DFT results

CaY4Sb4Te in P4/nmm, no. 129
functional: r²SCAN
ΔH_f: -1.49 eV atom⁻¹